First-principles data

Formula & Symmetry & Functional & Remark & Result & measured \\
\hline
orthorhombic Cu2 S4 Sr1 Ti1 & I222 & DFT-r2SCAN & has imaginary modes & electronic permittivity 8.21; refractive index 2.86; birefringence 0.143; reflectance below the gap 0.233; electronic polarisability 28.7 Å³ per formula unit; highest polar longitudinal frequency 444 cm-1 & - \\
tetragonal Ge1 S5 Sr4 & I4 & r²SCAN and r²SCAN+rVV10 & has imaginary modes & electronic permittivity 5.18; refractive index 2.28; birefringence 0.094; reflectance below the gap 0.152; electronic polarisability 36.5 Å³ per formula unit; highest polar longitudinal frequency 319 cm-1 & - \\
orthorhombic Pb1 Se4 Tm2 & Pnma & r²SCAN and r²SCAN+rVV10 & - & electronic permittivity 8.23; ionic permittivity 38.1; refractive index 2.87; birefringence 0.026; reflectance below the gap 0.233; electronic polarisability 31.3 Å³ per formula unit & - \\
rhombohedral Ag2 O11 Ta4 & R-3c & r²SCANh & - & electronic permittivity 5.15; lowest optical vibration at Γ 47 cm⁻¹; highest vibration at Γ, with the longitudinal shift 903 cm⁻¹ & - \\
CdCl2-type cobaltous chloride & R-3m & DFT-HSE06 & - & electronic permittivity 3.41; refractive index 1.85; birefringence 0.192; reflectance below the gap 0.089; electronic polarisability 6.67 Å³ per formula unit & refractive index 1.51 (at 630 nm) \\
cubic Hf3 O8 Sn1 & P-43m & DFT-PBEsol & - & electronic permittivity 5.20; lowest optical vibration at Γ 113 cm⁻¹; highest vibration at Γ, with the longitudinal shift 710 cm⁻¹; mean frequency of the polar vibrations 156 cm⁻¹ & - \\
rhombohedral Ag3 Bi3 Se8 Ti1 & R-3m & r²SCAN and r²SCAN+rVV10 & - & electronic permittivity 21.4; refractive index 4.63; birefringence 1.347; reflectance below the gap 0.416; electronic polarisability 78.5 Å³ per formula unit; highest polar longitudinal frequency 213 cm-1 & - \\
orthorhombic Hg1 S3 Zn2 & Fdd2 & DFT-r2SCAN & - & electronic permittivity 6.40; ionic permittivity 5.33; refractive index 2.53; birefringence 0.028; reflectance below the gap 0.188; electronic polarisability 19.8 Å³ per formula unit & - \\
orthorhombic Be1 Se2 Zn1 & Pna2$_{1}$ & DFT-HSE06 & - & electronic permittivity 5.81; refractive index 2.41; birefringence 0.035; reflectance below the gap 0.171; electronic polarisability 11.6 Å³ per formula unit & - \\
Ba3V4O13 & C2/c & DFT-r2SCAN & - & electronic permittivity 3.32; ionic permittivity 6.40; refractive index 1.82; birefringence 0.054; reflectance below the gap 0.085; electronic polarisability 35.1 Å³ per formula unit & - \\
monoclinic Ag1 Bi1 Ca1 S3 & P2$_{1}$/m & DFT-r2SCAN & - & electronic permittivity 7.88; ionic permittivity 44.3; refractive index 2.81; birefringence 0.288; reflectance below the gap 0.225; electronic polarisability 23.4 Å³ per formula unit & - \\
BaCuSi4O10 & P4/ncc & r²SCAN and HSE06 & - & electronic permittivity 2.57; ionic permittivity 3.81; refractive index 1.60; birefringence 0.041; reflectance below the gap 0.054; electronic polarisability 18.5 Å³ per formula unit & refractive index 1.593 (at 589 nm, least principal value) \\
tetragonal O4 Ru1 Sb1 & I4$_{1}$md & r²SCAN and HSE06 & - & electronic permittivity 5.93; ionic permittivity 5.42; refractive index 2.44; birefringence 0.165; reflectance below the gap 0.175; electronic polarisability 10.0 Å³ per formula unit & - \\
scheelite-type potassium tetraoxoruthenate(VII) & - & PBEsol+U & - & electronic permittivity 3.67; ionic permittivity 3.49; refractive index 1.92; birefringence 0.003; reflectance below the gap 0.099; electronic polarisability 11.3 Å³ per formula unit & - \\
triclinic strontium hydrogen selenite & P-1 & DFT-HSE06 & - & electronic permittivity 2.86; refractive index 1.69; birefringence 0.123; reflectance below the gap 0.066; electronic polarisability 13.5 Å³ per formula unit & - \\
rhombohedral cadmium monosulfide & R3m & r²SCAN and r²SCAN+rVV10 & - & electronic permittivity 5.42; ionic permittivity 3.35; refractive index 2.33; birefringence 0.010; reflectance below the gap 0.159; electronic polarisability 7.12 Å³ per formula unit & CdS (P63mc): electronic permittivity 5.38, size of the birefringence 0.018 (single crystal, at 650 nm); CdS (wurtzite, P63mc): refractive index 2.529 \\
tetragonal Au1 Bi1 Li2 O4 & I4/mcm & DFT-HSE06 & - & electronic permittivity 6.67; lowest optical vibration at Γ -214 cm⁻¹; highest vibration at Γ, with the longitudinal shift 652 cm⁻¹ & - \\
monoclinic Co2 O3 Te1 & C2/c & DFT-HSE06 & - & electronic permittivity 6.73; refractive index 2.59; birefringence 0.615; reflectance below the gap 0.197; electronic polarisability 13.2 Å³ per formula unit & - \\
hexagonal Al1 La3 S7 Zn1 & P6$_{3}$ & DFT-r2SCAN & - & electronic permittivity 6.13; ionic permittivity 9.19; refractive index 2.48; birefringence 0.091; reflectance below the gap 0.180; electronic polarisability 42.2 Å³ per formula unit & - \\
triclinic Cs2 Ge2 Hg3 S8 & P-1 & r²SCAN and r²SCAN+rVV10 & - & electronic permittivity 4.95; ionic permittivity 6.08; refractive index 2.23; birefringence 0.196; reflectance below the gap 0.144; electronic polarisability 56.5 Å³ per formula unit & - \\
triclinic Cr3 O24 P6 Ti4 & P-1 & DFT-HSE06 & - & electronic permittivity 3.21; refractive index 1.79; birefringence 0.050; reflectance below the gap 0.081; electronic polarisability 43.5 Å³ per formula unit & - \\
hexagonal strontium monoaluminate & P6$_{3}$ & DFT-HSE06 & - & electronic permittivity 2.68; refractive index 1.64; birefringence 0.010; reflectance below the gap 0.058; electronic polarisability 8.23 Å³ per formula unit & SrAl2O4 (P21): refractive index 1.649 (at 589 nm, least principal value) \\
sillenite-type Bi$_{12}$GeO$_{20}$ & - & DFT-r2SCAN & - & electronic permittivity 5.68; ionic permittivity 31.8; refractive index 2.38; birefringence 0.000; reflectance below the gap 0.167; electronic polarisability 77.0 Å³ per formula unit & refractive index 2.55 \\
Cs2TeO3 & P321 & r²SCAN and r²SCAN+rVV10 & - & electronic permittivity 2.88; ionic permittivity 4.65; refractive index 1.70; birefringence 0.037; reflectance below the gap 0.067; electronic polarisability 14.1 Å³ per formula unit & - \\
tetragonal Ca2 O4 V1 & I-42d & r²SCAN+U and HSE06 & - & electronic permittivity 3.17; ionic permittivity 5.94; refractive index 1.78; birefringence 0.081; reflectance below the gap 0.079; electronic polarisability 10.4 Å³ per formula unit & - \\
triclinic LiH$_{2}$C$_{5}$O$_{4}$ & P-1 & DFT-r2SCAN & - & electronic permittivity 2.67; ionic permittivity 1.20; refractive index 1.64; birefringence 0.354; reflectance below the gap 0.058; electronic polarisability 10.8 Å³ per formula unit & - \\
orthorhombic caesium peroxide & Immm & r²SCAN and r²SCAN+rVV10 & - & electronic permittivity 3.02; ionic permittivity 3.91; refractive index 1.74; birefringence 0.024; reflectance below the gap 0.073; electronic polarisability 9.78 Å³ per formula unit & - \\
orthorhombic sodium iron trifluoride & Cmcm & DFT-HSE06 & - & electronic permittivity 2.17; refractive index 1.47; birefringence 0.041; reflectance below the gap 0.037; electronic polarisability 3.93 Å³ per formula unit & - \\
LiInSi$_{2}$O$_{6}$ pyroxene & - & DFT-HSE06 & - & electronic permittivity 2.81; lowest optical vibration at Γ 105 cm⁻¹; highest vibration at Γ, with the longitudinal shift 1165 cm⁻¹ & - \\
trigonal calcium dihydroxide & P-3m1 & r²SCAN and r²SCAN+rVV10 & - & electronic permittivity 2.59; ionic permittivity 6.59; refractive index 1.61; birefringence 0.053; reflectance below the gap 0.055; electronic polarisability 4.35 Å³ per formula unit & refractive index 1.574 (at 589 nm), size of the birefringence 0.029 (portlandite, optically negative) \\
orthorhombic potassium cyanide & Pmmn & DFT-HSE06 & - & electronic permittivity 2.00; refractive index 1.42; birefringence 0.102; reflectance below the gap 0.030; electronic polarisability 4.06 Å³ per formula unit & KCN (cubic, Fm-3m): refractive index 1.41 (at 589 nm) \\
sarcopside-type Ni3(PO4)2 & P21/c & r²SCAN+U and HSE06 & - & electronic permittivity 3.16; ionic permittivity 3.18; refractive index 1.78; birefringence 0.090; reflectance below the gap 0.078; electronic polarisability 13.9 Å³ per formula unit & - \\